Calculated properties

Ca1 Na2 S1 Si1 Te3 in Cm, #8 was studied in PET-OMat-S (machine-learned potential), where its E_f equals -0.91 eV atom⁻¹. Within r²SCAN, Ba1 Cd1 H1 P1 in R3̄m, #166 is found to have a computed bandgap of 1.05 eV. The (010) surface of SiTe in Cmc21 (ending in Te over Si) was studied in r2SCAN+rVV10, where its cleavage energy E_cl equals 20.3 meV/Å² and its mean tensile surface stress (τ_11 + τ_22)/2 equals 0.1 N/m. Ru3 Ta1 in Pm3̄m, #221 was studied in r²SCAN, where its E_f equals -0.20 eV atom⁻¹. Within DD-RSH-CAM, substitutional aluminum on the zirconium site (AlZr) in O6 Si2 Zr1 in C2/c, #15 is found to have a (+/2+) level relative to the valence band maximum of 1.15 eV, a (+/2+) level's depth below the conduction band minimum of 8.03 eV, a (0/+) level relative to the valence band maximum of 1.84 eV, a (0/+) level's depth below the conduction band minimum of 7.33 eV, a (-/0) level relative to the valence band maximum of 2.80 eV and a (-/0) level's depth below the conduction band minimum of 6.38 eV. Within r²SCAN, SmTiO3Cl in C2/m is found to have a m_h* (12° from a) of 2.4 m0, a hole mass along the b-axis of 5.5 m0 and an effective mass of holes at 12° to the ab-plane normal of 7.3 m0. Ba1 F5 Mn1 in P2₁2₁2₁, #19 was studied in r2SCAN+U shifted to the HSE06 gap, where its index of refraction for a-polarized light (589 nm) equals 1.60, its refractive index n_b at 589 nm equals 1.58 and its index of refraction for c-polarized light (589 nm) equals 1.62. Ba2 La1 O6 Ta1 in P2₁/c, #14 was studied in PBEsol, where its computed bandgap equals 3.59 eV. Ba2 In1 Zn2 in Immm, #71 was studied in r²SCAN, where its free-carrier plasma energy without interband screening equals 3.48 eV, its minimum unscreened ħω_p over polarizations equals 1.91 eV, its lowest volume plasmon energy E_p equals 9.40 eV, its −Re(ε)/Im(ε) at a wavelength of 633 nm equals 0.41, its solar absorptivity of the opaque material equals 44 % and its T_vis of a 10 nm film equals 39 %. Within SevenNet-l3i5 (machine-learned potential), K1 La1 O6 Ru2 in P4/mmm, #123 is found to have a Hill shear modulus of 58.60 GPa, an E_VRH of 157.4 GPa, a C11 of 270.5 GPa, a C12 of 93.33 GPa, a C13 of 132.5 GPa and a C33 of 251.2 GPa. Within r²SCAN, AgRuO3 in Pmmm is found to have a maximum spin moment within an atomic sphere of 0.76 μ_B. Within r2SCAN+U shifted to the HSE06 gap, Rb2BaU2O7 in I4/mmm is found to have an E_onset (direct absorption, α = 1/μm) of 5.12 eV, a computed absorption onset relative to the band gap of 1.36 eV, an E_onset (direct absorption, α = 10/μm) of 5.43 eV, an absorption coefficient at 589 nm from direct transitions of 0.00 per μm and an ideal solar cell efficiency for a 0.5 μm thick absorber with direct absorption only of 0.1 %. Cu3 Ge2 Mg2 in C2/m, #12 was studied in r²SCAN, where its free-carrier plasma energy without interband screening equals 5.48 eV, its minimum unscreened ħω_p over polarizations equals 4.74 eV, its lowest volume plasmon energy E_p equals 15.56 eV, its −Re(ε)/Im(ε) at a wavelength of 633 nm equals 0.35, its solar absorptivity of the opaque material equals 36 % and its T_vis of a 10 nm film equals 22 %. Within r²SCAN, the Ga3 Ge2 Rh1 Sc3 (101̄0) surface in P6̄2m, #189 (Sc-terminated, with Ge beneath) is found to have a surface relaxation Δz of the outer Sc atoms (relative to the slab center, outward positive) of -0.19 Å. Br10 Ce6 Ru1 in P1̄, #2 was studied in r2SCAN+U, where its mean Bader basin volume V_Bader of Ce equals 23.5 Å³, its mean Bader basin volume V_Bader of Ru equals 34.6 Å³ and its mean Bader basin volume V_Bader of Br equals 41.8 Å³. Within r2SCAN+rVV10, a film of orthorhombic sodium tetrafluoroaluminate (010) on cubic hafnium oxide (110) is found to have a work of separation W_sep of 1.47 J m⁻², a shortest film–substrate distance of 2.18 Å and an interface dipole barrier of -1.03 eV. Within r²SCAN, Eu2SiS4 in P21/m is found to have an elastic constant C44 of 19.2 GPa, an elastic constant C55 of 31.7 GPa, an elastic constant C66 of 7.9 GPa, an elastic constant C15 of -16.9 GPa, an elastic constant C25 of 1.9 GPa and an elastic constant C35 of 4.8 GPa. Within r²SCAN, S8 Ti5 in C2/m, #12 is found to have an elastic constant C44 of 59.0 GPa, an elastic constant C55 of 50.8 GPa, an elastic constant C66 of 51.8 GPa, an elastic constant C15 of 0.8 GPa, an elastic constant C25 of -8.9 GPa and an elastic constant C35 of 3.6 GPa. Within HSE06, Cr1 Mn5 O8 in C2/m, #12 is found to have a largest magnitude of the magnetisation integrated over one Mn-centred atomic sphere of 4.03 μ_B and a largest magnitude of the magnetisation integrated over one Cr-centred atomic sphere of 2.44 μ_B. Within r2SCAN+rVV10, a film of half-Heusler YNiSb(110) on cubic potassium bromide (110), fit 3 is found to have a work of separation W_sep of 0.986 J m⁻², a shortest film–substrate distance of 2.78 Å and an interface dipole barrier of 1.80 eV. Au(HF2)F4 in C2 was studied in r2SCAN+rVV10, where its valence-band hole effective mass at an angle of 3° to the reciprocal axis a* equals 3.4 m0 and its hole mass 3° off the c-axis equals 16 m0. Within r²SCAN, AgMgF6 in P-1 is found to have an EFG tensor eigenvalue V_zz for Ag of -19.1 ×10²¹ V/m², a η_Q(Ag) of 0.03, an EFG tensor eigenvalue V_zz for Mg of -1.65 ×10²¹ V/m², a η_Q(Mg) of 0.10, an absolute value of eQV_zz/h at the magnesium nucleus of 7.93 MHz and a highest ν_NQR(Mg) of 2.37 MHz. CB electrons in Ba2 O8 Pt3 in C2/m, #12 was studied in HSE06+SOC, where its maximum power factor divided by relaxation time at 300 K equals 10 ×10¹⁰ W/(m K² s), its maximum power factor divided by relaxation time at 600 K equals 14 ×10¹⁰ W/(m K² s) and its maximum power factor divided by relaxation time at 900 K equals 14 ×10¹⁰ W/(m K² s). ScCrC2 in P63/mmc was studied in r²SCAN (remark: metallic, and in good metals electrons carry most of the heat), where its B/G equals 1.36, its speed of longitudinal sound waves equals 8.83 km/s, its transverse acoustic velocity equals 5.37 km/s, its average acoustic velocity equals 5.94 km/s, its θ_Debye equals 810 K and its minimum lattice thermal conductivity equals 2.3 W/mK. Within r²SCAN, Rh3Zn in I4/mmm is found to have an average volume per atom of 13.6 A^3/atom. TiNb15 in Pm-3m was studied in r²SCAN, where its Ti 3d PDOS at E_F (states/eV/Ti atom) equals 1.90 and its Nb 4d PDOS at E_F (states/eV/Nb atom) equals 1.18. F8 Li2 Ni3 in P4₃32, #212 was studied in r2SCAN+U, where its mass per unit volume equals 3.89 g cm⁻³ and its energy relative to competing phases equals 38 meV per atom. LaPtGe in I41md was studied in PBEsol+SOC, where its superconducting Tc (mu* = 0.10) equals 5.4 K and its superconducting Tc (mu* = 0.16) equals 3.4 K. Within r²SCAN, substitutional lead on the silicon site (PbSi) (site 1 of 3) in Ru6 Si5 Zn1 in C2/m, #12 (1-in-10 replacement) is found to have an electronic DOS in a window of about ±0.4 eV centered on the Fermi energy of 0.299 states/eV per atom. Within r2SCAN+rVV10, Ba3 In1 S6 Sm1 in R3̄c, #167 is found to have an electron effective mass m_n* (density of states) of 0.60 m0, an effective density of states for electrons at T = 300 K of 1.2e+19 cm^-3, a ΔE to next CB of 0.18 eV, a hole effective mass of 2.0 m0, a hole density-of-states effective mass of 5.3 m0 and an effective density of states in the valence band at 300 K of 3.1e+20 cm^-3. Within r2SCAN+rVV10, averaged at 300 K, BeGa2S4 in I-4 is found to have a ⟨m_h*⟩ of 0.80 m0. Co1 Mo1 Ru1 in P6₃/mmc, #194 was studied in r2SCAN-L (remark: doubtful: the average over energy may be far from the value at the Fermi level itself, and can even change the other way), where its electronic DOS in a window of about ±0.4 eV centered on the Fermi energy equals 0.776 states/eV per atom.